We ran r²SCAN + spin-orbit coupling on AgBiGe2Se6 (No. 15) and found that its Eg (r2SCAN+SOC) is 0.62 eV.